Calculated properties

crystal; symmetry; functional; cell volume (8 atoms) [Å³]
trigonal Cd3MgSeTe3; P3m1; DFT (r2SCAN); 266.0